NaLa2TaO6 (sodium lanthanum tantalum oxide) (space group P2_1/c, No. 14)
functional: DFT-PBEsol
cell volume V: 274.2 Å³
number of formula units Z: 2

Ba-Pd-Bi compound BaPd2Bi2 (space group P4/mmm, No. 123)
functional: PET-OMat-S (machine-learned potential)
volume of the unit cell (Z = 1): 140.0 Å³

K3(O2)I (space group P4/mmm)
functional: r2SCAN+rVV10
unit-cell volume (6 atoms): 160.4 Å³
volume per atom: 26.73 Å³

MgZrNiZn3 (space group R3m)
functional: DFT-r2SCAN
unit cell volume (hexagonal axes): 275.2 Å³
number of formula units Z: 3

Cd4Hg2SSe5 (space group P3m1, No. 156)
functional: DFT (LDA)
volume of the unit cell (Z = 1): 321.3 Å³

Gd2HfO5 (gadolinium hafnium oxide) (space group Cmcm, No. 63)
functional: DFT-r2SCAN
unit cell volume: 512.6 Å³
number of formula units Z: 4

BiInO3 (bismuth indium oxide) (space group R-3, No. 148)
functional: MACE-MPA-0 (machine-learned potential)
volume of the conventional unit cell (hexagonal axes, 30 atoms): 451.8 Å³

Zr-Mo compound Zr3Mo (space group Immm, No. 71)
functional: DFT-PBEsol
cell volume (8 atoms): 161.6 Å³

Al6As2PSb3 (space group Cm)
functional: PET-OMat-S (machine-learned potential)
volume of the unit cell: 630.8 Å³
number of formula units Z: 2
volume per atom: 26.28 Å³

Co-Ni-Al compound CoNiAl3 (space group R3m, No. 160)
functional: PET-OMat-S (machine-learned potential)
unit cell volume (hexagonal axes): 204.2 Å³
number of formula units Z: 3

double perovskite Ba2MnWO6
functional: MACE-MPA-0 (machine-learned potential)
remark: not the ground state
unit-cell volume: 585.3 Å³
number of atoms in the cell: 40

wurtzite LiI
functional: DFT-PBEsol
cell volume: 127.1 Å³
number of formula units Z: 2

ullmannite-type IrBiS
functional: r2SCAN+D3(BJ)
volume of the unit cell (12 atoms): 233.1 Å³

CdSiBi2 (space group I-42d, No. 122)
functional: SevenNet-0 (machine-learned potential)
unit cell volume (Z = 4): 558.2 Å³

HfNF (space group Pmmn, No. 59)
functional: r2SCAN+D4
unit cell volume (Z = 2): 78.42 Å³

KYbH3 (space group Pnma)
functional: DFT-PBE
unit-cell volume (20 atoms): 350.6 Å³
volume per atom: 17.53 Å³

TaMoN (tantalum molybdenum nitride) (space group Cm, No. 8)
functional: DFT-PBEsol
remark: doubtful: it relaxed to a cell whose proportions differ from the given one's by over 8%
unit cell volume: 74.77 Å³
number of formula units Z: 2

TaMo3 (space group Immm)
functional: DFT-HSE06
unit cell volume (8 atoms): 127.5 Å³

GaAlN2 (space group P3m1)
functional: DFT-PBEsol
conventional cell volume: 131.0 Å³
number of atoms in the cell: 12

2H-AuAlO2
functional: r2SCAN+rVV10
unit cell volume: 88.24 Å³
number of formula units Z: 2
volume per atom: 11.03 Å³

W-Au compound W5Au (space group Cmmm, No. 65)
functional: MS-PBEl
cell volume V (12 atoms): 191.0 Å³
volume per atom: 15.92 Å³

Na2FeGaTe4 (sodium iron gallium telluride) (space group I-42m, No. 121)
functional: r2SCAN+rVV10
volume of the unit cell (16 atoms): 448.5 Å³

TiO2 (space group C2/m)
functional: DFT-r2SCAN
cell volume (36 atoms): 450.4 Å³

La-Mg compound La3Mg (space group C2/m, No. 12)
functional: DFT-r2SCAN
volume of the conventional unit cell: 269.6 Å³
number of atoms in the cell: 8
volume per atom: 33.70 Å³

CaZnF4 (calcium zinc fluoride) (space group I4_1/amd, No. 141)
functional: DFT-PBE
cell volume V (Z = 4): 296.9 Å³
volume per atom: 12.37 Å³

Cu2ZnICl3 (space group Cm, No. 8)
functional: DFT-PBEsol
conventional cell volume (14 atoms): 325.1 Å³
volume per atom: 23.22 Å³

CsKNaUCl6 (space group F-43m, No. 216)
functional: DFT-r2SCAN
volume of the conventional unit cell (Z = 4): 1283 Å³

Cu2Se (copper selenide) (space group Pn-3m, No. 224)
functional: PBEsol+D3(BJ)
unit-cell volume: 134.5 Å³
number of formula units Z: 2

Na2O (sodium oxide) (space group Pn-3m, No. 224)
functional: DFT-r2SCAN
volume of the conventional unit cell: 124.0 Å³
number of atoms in the cell: 6

KFe3Cl8 (potassium iron chloride) (space group C2/m, No. 12)
functional: r2SCAN+U+rVV10
unit cell volume (Z = 2): 617.5 Å³

Ca-Pd compound CaPd2 (space group Imma, No. 74)
functional: PET-OMat-S (machine-learned potential)
cell volume: 248.1 Å³
number of atoms in the cell: 12
volume per atom: 20.67 Å³

CdIrO3 (cadmium iridium oxide) (space group Cmcm, No. 63)
functional: MACE-MPA-0 (machine-learned potential)
unit cell volume (20 atoms): 234.7 Å³